DFT results

Compound	Symmetry	Theory	Remark	net magnetization [μB/atom]
HfZrAsBr2	P3m1	r2SCAN+rVV10	-	0.0
LiAl2SbO6	R3	r²SCAN	-	0.0
Cs6TlPb8	R-3	r²SCAN	-	0.0
CsRb3AuI3	Pm-3m	r2SCAN+rVV10	-	0.0
rammelsbergite (NiAs2)	Pnnm	GGA-PBEsol	-	0.0
Y3PbC	Pm-3m	GGA-PBE	-	0.0
LaAcI2	P-3m1	r2SCAN+rVV10	-	0.0
LiNiRhGa4	P4/mmm	r²SCAN	-	0.0
LiVTc2O6	R3	r2SCAN+U	-	0.2
LiPbBr3	R3c	r²SCAN	-	0.0
Pt5Si2	I4/mmm	r²SCAN	-	0.0
cubic TlBr	Pm-3m	GGA-PBE	-	0.0
Na3B5O9	C2	r²SCAN	-	0.0
NaLiNiH4	Pmmm	r²SCAN	-	0.0
Mo2FeSi2	P4/mbm	r²SCAN	-	0.0
Ba2IrH5	I4mm	r2SCAN+rVV10	-	0.0
LaMo2Ru2Si2	Cmmm	r²SCAN	-	0.0
Ca5GaGe2	I4/mcm	r²SCAN	-	0.0
AgBS3	P21/c	GGA-PBEsol	-	0.0
Ba3Pb2Al2O10	P-3m1	r²SCAN	-	0.0
Y2In3N5	Cmcm	r²SCAN	-	0.0
CaMnCdP2	P21/m	r2SCAN+rVV10	-	0.0
CaMnAs2	Imm2	r²SCAN	-	0.0
ScZr4Cl5	P-1	r2SCAN+D4	-	0.0
BaCaPCl	R3m	r2SCAN+rVV10	-	0.0
NaCrF4	P-421m	r²SCAN	-	0.0
GeBrF7	Amm2	r2SCAN+rVV10	-	0.0
Na20Sr6P3	P-3	r²SCAN	-	0.0
ScPtGe	Pnma	r²SCAN	-	0.0
HoTl2In4	Cmmm	r²SCAN	4f moments left out	0.0
MoIn5Se2	P-3m1	r2SCAN+rVV10	-	0.0
BeHfO3	R-3c	r²SCAN	-	0.0